Computed values

LiMgInO₃ in Imm2, orthorhombic
functional: LDA
unit cell volume (Z = 2): 120.6 Å³

NaIn in Fd-3m
functional: LDA
cell volume V: 369.1 Å³
number of formula units Z: 8

Zr₂MoO₇ in C2/c, monoclinic
functional: r2SCAN+rVV10
cell volume V (Z = 4): 578.0 Å³

RbBaZrNbO₆ in F4̄3m, cubic
functional: LDA
unit cell volume: 541.2 Å³
number of formula units Z: 4